Simulation summary

According to BEEF-vdW, LiNbIrTl in F-43m has a lowest optical phonon at the zone centre (negative if imaginary) of 141.1 cm⁻¹. At the r²SCAN+rVV10 level, CaLaAsSe in R3m (at 600 K) shows a cubic forces at classical thermal displacements percent of harmonic of 24, a four phonon percent of heat carrying phonons scattering of 15 and a tunnelling percent of conductivity of 3. According to DFT (r2SCAN), calcium thioaluminate in Fddd (at 300 K) has a lattice thermal conductivity of 2.4 W/(m K), an isotopically pure lattice thermal conductivity of 2.5 W/(m K), a lattice thermal conductivity in 100 nm grains of 1.9 W/(m K), a lattice thermal diffusivity of 1.5 mm²/s, an isochoric heat capacity of 1.63 MJ/(m³ K) and a heat capacity weighted anharmonic linewidth percent of frequency of 1.6. At the hybrid DFT (HSE06) level, a (11-20) slab of CdHg2Zn2Se5 in R3m (8.4 Å film) shows a computed band gap of 1.89 eV. According to DFT (r2SCAN), Ba3Au2Al4 in C2/m has a nearest neighbours (Au–Al) of 2.56 Å, a nearest neighbours (Ba–Au) of 3.49 Å and a nearest neighbours (Ba–Al) of 3.53 Å. At the r²SCAN+rVV10 level, ZrN(100) grown on Cu3Al(001) shows a work of separation of 2.08 J/m², a shortest distance across of 2.10 Å and a contact potential of -2.60 eV. According to PET-MAD-S 1.6 (machine-learned potential), the neutral point defect V_Nb (site 2 of 2) in Ti4Nb3Pd in Pmmm (32-atom cell, from the pure elements) has a formation energy of 1.53 eV. According to r²SCAN+SOC, hole carriers in ordered Hf0.5Ti0.5O2 in P2_12_12 has a highest power factor over relaxation time (300 K) of 18 ×10¹⁰ W/(m K² s), a highest power factor over relaxation time (600 K) of 36 ×10¹⁰ W/(m K² s) and a highest power factor over relaxation time (900 K) of 43 ×10¹⁰ W/(m K² s). At the PET-OMat-S (machine-learned potential) level, Y6CSe5 in C2/m shows a volume of 23.0 Å³ per atom. At the DFT (r2SCAN) level, YIrSb in Pnma shows a states at the Fermi level per eV per atom of its element (Y 4d) of 0.44, a states at the Fermi level per eV per atom of its element (Ir 5d) of 0.42, a states at the Fermi level per eV per atom of its element (Sb 5s) of 0.029 and a states at the Fermi level per eV per atom of its element (Sb 5p) of 0.27. According to DFT-PBEsol, CsGaSe2 in C2 has a volume of 37.8 Å³ per atom. At the DFT (r2SCAN) level, a (0001) slab of Zr5Sb3S in P6_3/mcm (Zr3Sb3-terminated, with Zr2S beneath and, on the other side, Zr2S-terminated, with Zr3Sb3 beneath) shows a mean surface energy of 1.28 J/m² and a mean tensile surface stress averaged over directions of 0.7 N/m. At the r²SCAN+rVV10 level, ordered CoSe0.5S0.5 in P2 shows a field gradient Vzz (Se) of -4.56 ×10²¹ V/m², a field gradient's asymmetry (Se) of 0.26, a field gradient Vzz (S) of -3.31 ×10²¹ V/m², a field gradient's asymmetry (S) of 0.23, a quadrupole coupling size (S) of 5.56 MHz and a highest NQR line (S) of 2.80 MHz. At the HSEsol level, Ga2B2P3Sb in R3m shows a computed band gap of 1.14 eV. According to DFT (r2SCAN), Na4SeO5 in P-1 has a shear modulus of 36.5 GPa, a Young's modulus of 89.2 GPa, a Poisson ratio of 0.22, a density of 3.45 g/cm³, a hydrostatic bulk modulus of 53.4 GPa and a universal anisotropy index of 0.42. According to DFT (r2SCAN), Zr5Si4 in R-3m (+2.25% biaxial strain in the (0001) plane, other dimensions held) (remark: doubtful) has an energy relative to the unstrained cell of 14.88 meV/atom. At the DFT (r2SCAN) level, WNi2Rh6 in C2/m shows a states at the Fermi level per eV per atom of its element (W 5d) of 0.39, a states at the Fermi level per eV per atom of its element (Ni 3d) of 1.09 and a states at the Fermi level per eV per atom of its element (Rh 4d) of 0.99. According to r²SCAN+rVV10, CsMnSbSe3 in Cmc2_1 has a sizes of spin moments (with spin-orbit coupling, Mn) of 4.20 μB. At the r²SCAN+rVV10 level, Ba2CuGa in R3m shows a quadrupole coupling size (Ga) of 3.59 MHz and a highest NQR line (Ga) of 1.79 MHz. At the r²SCAN+rVV10 with HSE06 band edges level, P31c Si3N4(10-10) on P2/c GdTaO4(001) (remark: 4f levels left out) shows a valence offset (film less substrate) of 1.72 eV and a conduction offset (film less substrate) of 2.27 eV. At the DFT (r2SCAN) level, Cu2TlAlSe2S2 in P1 (remark: doubtful: the gap is so narrow that the bands may be inverted) shows an electron effective mass of 0.08 electron masses. At the SOGGA11 level, ordered In0.8Ga0.2Sb in Imm2 (remark: without LO-TO splitting) shows a highest zone-center phonon of 215 cm⁻¹. According to Boltzmann equation in PET-MAD, on a structure that the potential relaxed and DFT didn't, KBaSr3MgSbTe4 in P4/nmm (temperature: 300) has a mean lattice thermal conductivity at 300 K by the Boltzmann equation in a learned potential of 4.02 W/(m K), a lattice thermal conductivity in its best direction at 300 K by the Boltzmann equation in a learned potential of 4.96 W/(m K), a lattice thermal conductivity in its worst direction at 300 K by the Boltzmann equation in a learned potential of 2.13 W/(m K), a ratio of the best direction's lattice thermal conductivity to the worst's at 300 K by the Boltzmann equation in a learned potential of 2.33, a mean lattice thermal conductivity with one isotope of each element at 300 K by the Boltzmann equation in a learned potential of 4.10 W/(m K) and a mean width of the phonons, as a share of their frequency, at 300 K by the Boltzmann equation in a learned potential of 1.38 %. According to DFT (r2SCAN), MnRh16Pt7 in Cm has a shear modulus of 134 GPa and a Young's modulus of 345 GPa. At the DFT (r2SCAN) level, Sr2NiIrGa4 in Amm2 shows a states at the Fermi level of 0.45 per eV per atom. According to r²SCAN+rVV10, a BeTe(110)/AlGaAs2(100) [zincblende (110)] junction (remark: not checked against measurements) has a valence offset (film less substrate) of 0.01 eV and a conduction offset (film less substrate) of 0.67 eV. According to DFT (r2SCAN), PtCu5 in Cmmm (remark: metallic, and in good metals electrons carry most of the heat) has a bulk over shear modulus of 2.93, a longitudinal sound speed of 4.74 km/s, a transverse sound speed of 2.30 km/s, a mean sound speed of 2.58 km/s, a Debye temperature of 334 K and a minimum lattice thermal conductivity of 0.98 W/(m K). At the r²SCAN with HSE06 band edges level, the point defect H_i in germanium disulfide in I-42d (in the growth that favours it most) shows a formation energy with Fermi level in mid gap of 1.39 eV. At the DFT (r2SCAN) level, Ca2PdZn4Si3 in P-4m2 shows an interband ε2 (0.5 eV) of 30, an interband ε2 (0.75 eV) of 27, an interband ε2 (1 eV) of 25, an interband ε2 (1.25 eV) of 15, an interband ε2 (1.5 eV) of 12 and an interband ε2 (2 eV) of 18. According to DFT (r2SCAN), ordered Ge0.1875Si0.8125 in P1 has an electron effective mass of 0.29 electron masses. According to PET-OMat-S (machine-learned potential), Lu2RuNi3 in R-3m (-3.6% biaxial strain in the (10-10) plane, other dimensions held) has a lowest optical phonon at the zone centre (negative if imaginary) of 103.2 cm⁻¹. At the DFT (r2SCAN) level, Ca4Pd4Si3 in C2/c shows a nearest neighbours (Pd–Si) of 2.45 Å and a nearest neighbours (Ca–Pd) of 2.93 Å.